With r2SCAN, we obtain for monoclinic La4H3F9 (#8) (remark: doubtful: the cell and its end members may not have kept one structure) an excess enthalpy over a mechanical mixture of P63/mmc LaF3 and P63/mmc LaH3 of 28.51 meV atom⁻¹.